1. BaTeH6 (No. 5): WC lowest optical phonon at the zone centre (negative if imaginary) 67.91 cm⁻¹
2. Bi2Te3-type In2Te3, +4.5% [11-20] uniaxial strain, lateral dimensions fixed: r2SCAN+D3(BJ) lowest optical phonon at the zone centre (negative if imaginary) -58.21 cm⁻¹
3. intermetallic HfCo7 (No. 187): MACE-MPA-0 (machine-learned potential) lowest optical phonon at the zone centre (negative if imaginary) 76.22 cm⁻¹
4. Tl4CdHgS4 (P2/m): r2SCAN meta-GGA lowest optical phonon at the zone centre (negative if imaginary) 12.08 cm⁻¹, onset of strong absorption (10 per μm) 2.219 eV, reflectance at 589 nm 31.70 %, refractive index at 589 nm 3.531, extinction coefficient at 589 nm 0.388, refractive index at 193 nm 1.207
5. ZrWN (Imma): DFT (PBEsol) lowest optical phonon at the zone centre (negative if imaginary) 107.2 cm⁻¹, electron-phonon coupling constant λ 0.408, electrons' mean free path at 300 K 6.256 nm
6. Ca2AsPS6 (R3), +1% biaxial strain in the (0001) plane, other dimensions held: MACE-MPA-0+D3(BJ) (machine-learned potential) lowest optical phonon at the zone centre (negative if imaginary) 56.28 cm⁻¹
7. γ′-Ni3Al (Pm-3m), +2.4% biaxial strain in the (110) plane: SOGGA lowest optical phonon at the zone centre (negative if imaginary) 201.1 cm⁻¹
8. BeCdHgZnS4 (No. 6): PET-MAD-S 1.6 (machine-learned potential) lowest optical phonon at the zone centre (negative if imaginary) 32.86 cm⁻¹
9. K3SbTe3 (No. 160): MACE-MPA-0 (machine-learned potential) lowest optical phonon at the zone centre (negative if imaginary) 39.35 cm⁻¹
10. intermetallic CoSn2 (No. 225), +1% equibiaxial strain in (001): r2SCAN meta-GGA lowest optical phonon at the zone centre (negative if imaginary) 139.3 cm⁻¹
11. LaSi2NbO8 (No. 82): r2SCAN meta-GGA lowest optical phonon at the zone centre (negative if imaginary) 95.70 cm⁻¹, mean lattice thermal conductivity at 300 K 3.338 W/(m K), lattice thermal conductivity across the c axis at 300 K 4.007 W/(m K), lattice thermal conductivity along the c axis at 300 K 1.999 W/(m K), mean lattice thermal conductivity at 300 K with a single isotope of each element 3.341 W/(m K)
12. NiAu4Ag (P4/mmm), +3% shear strain between [100] and [001]: EAM (force field) lowest optical phonon at the zone centre (negative if imaginary) 43.47 cm⁻¹
13. Ag2ZnGeTe4 (No. 82): r2SCAN meta-GGA lowest optical phonon at the zone centre (negative if imaginary) 27.63 cm⁻¹, mean lattice thermal conductivity at 300 K 1.528 W/(m K), lattice thermal conductivity across the c axis at 300 K 1.514 W/(m K), mean lattice thermal conductivity at 300 K with a single isotope of each element 1.536 W/(m K)
14. ordered Mg0.25Cd0.25Zn0.5S (No. 156): PET-OMat-S+D3(BJ) (machine-learned potential) lowest optical phonon at the zone centre (negative if imaginary) 41.98 cm⁻¹, mean lattice thermal conductivity at 300 K 8.009 W/(m K), lattice thermal conductivity across the c axis at 300 K 9.278 W/(m K), lattice thermal conductivity along the c axis at 300 K 5.471 W/(m K), mean lattice thermal conductivity at 300 K with a single isotope of each element 8.317 W/(m K)
15. ordered CuIn0.5Ga0.5Se1.5S0.5 (No. 1): r2SCAN meta-GGA lowest optical phonon at the zone centre (negative if imaginary) 62.39 cm⁻¹
16. intermetallic AgInAu2Sn2 (No. 160): MACE-MPA-0 (machine-learned potential) lowest optical phonon at the zone centre (negative if imaginary) 27.22 cm⁻¹
17. intermetallic CaNi2Cd (No. 166), lattice parameters set to BaNi2Cd values: HSE06 hybrid DFT lowest optical phonon at the zone centre (negative if imaginary) 70.04 cm⁻¹
18. barium titanium tin selenide Ba2TiSnSe6 (No. 225): MACE-MPA-0 (machine-learned potential) lowest optical phonon at the zone centre (negative if imaginary) -92.27 cm⁻¹
19. Al4InP3Se3 (No. 25): r2SCAN+D3(BJ)-ATM lowest optical phonon at the zone centre (negative if imaginary) 51.19 cm⁻¹, mean electronic relative permittivity 6.609, long-wavelength refractive index (mean over directions) 2.571
20. MgCd5S2Te4 (P3m1): PET-MAD-S 1.6 (machine-learned potential) lowest optical phonon at the zone centre (negative if imaginary) 18.99 cm⁻¹, mean lattice thermal conductivity at 300 K 2.668 W/(m K), lattice thermal conductivity across the c axis at 300 K 2.721 W/(m K), lattice thermal conductivity along the c axis at 300 K 2.562 W/(m K), mean lattice thermal conductivity at 300 K with a single isotope of each element 2.707 W/(m K)
21. Cu2ZnSiS4 (No. 7), +2.4% equibiaxial strain in (100): DFT (PBEsol) lowest optical phonon at the zone centre (negative if imaginary) 68.87 cm⁻¹, mean electronic relative permittivity 7.809, long-wavelength refractive index (mean over directions) 2.795
22. intermetallic Ti5Pt (No. 12): DFT (PBEsol) lowest optical phonon at the zone centre (negative if imaginary) 73.03 cm⁻¹
23. intermetallic SrHfPt (No. 129): DFT (PBEsol) lowest optical phonon at the zone centre (negative if imaginary) 65.39 cm⁻¹, resistivity from phonons at 300 K (in the basal plane) 20.67 μΩ cm, resistivity from phonons at 300 K (along c) 169.2 μΩ cm, electron-phonon coupling constant λ 0.299, electrons' mean free path at 300 K 6.631 nm
24. intermetallic LaScGa2 (No. 123), -1% strain applied along the [001] axis: HISS lowest optical phonon at the zone centre (negative if imaginary) 87.05 cm⁻¹